PBEsol gives MgCl2 (magnesium chloride) (P4_2/mnm) a volume of the unit cell of 129.3 Å³ and a number of atoms in the cell of 6.

HSE06 predicts that Mg4InSbTe4 (Cmc21) has a cell volume of 1371 Å³ and a number of atoms in the cell of 40.

LDA gives FeNi intermetallic (Pm-3m) a unit cell volume of 21.21 Å³ and a number of formula units Z of 1.

r²SCAN+U predicts that Au2V2F15 (P-1) has a unit cell volume of 297.4 Å³ and a number of atoms in the cell of 19.

r²SCAN+rVV10 gives Ba3Zr2S7 (barium zirconium sulfide) (P4_2/mnm) a unit-cell volume of 1277 Å³, a number of atoms in the cell of 48 and a volume per atom of 26.60 Å³.

MACE-MPA-0 (machine-learned potential) predicts that NiCu3 intermetallic (I4/mmm) has a unit-cell volume (Z = 2) of 93.54 Å³.

r2SCAN gives hexagonal antiperovskite Ba3SbN (P6_3/mmc) a volume of the conventional unit cell of 333.4 Å³ and a number of atoms in the cell of 10.

r²SCAN+rVV10 gives beta-CsBiS2 (P2_1/c) a unit cell volume (Z = 4) of 531.8 Å³.

r2SCAN gives K2Cu3Si4O8Te2 (P-3m1) a cell volume of 373.0 Å³ and a number of formula units Z of 1.

AM05 predicts that Co2WSi2 (cobalt tungsten silicide) (Fmmm) has a volume of the conventional unit cell of 242.3 Å³ and a number of atoms in the cell of 20.

PBEsol gives Sn2BiSbSe2S3 (Cm) a unit-cell volume (Z = 2) of 474.0 Å³.

PET-OMat-S (machine-learned potential) predicts that CuPt-ordered GaAs0.5Sb0.5 has a conventional cell volume (hexagonal axes) of 322.9 Å³ and a number of atoms in the cell of 12.

LDA gives Ca2HfZrN4 (P2/m) a cell volume of 100.4 Å³ and a number of formula units Z of 1.

MACE-MPA-0 (machine-learned potential) gives CrCoNi2 intermetallic (P4/mmm) a cell volume V of 44.80 Å³, a number of atoms in the cell of 4 and a volume per atom of 11.20 Å³.

PET-OMat-S (machine-learned potential) gives WHfO4 (tungsten hafnium oxide) (Cmmm) (remark: doubtful: it relaxed to a cell whose proportions differ from the given one's by over 8%) a volume of the unit cell of 150.8 Å³ and a number of formula units Z of 2.

r²SCAN+rVV10 gives CsScI3 (cesium scandium iodide) (P6_3/mmc) a unit cell volume (Z = 4) of 797.8 Å³.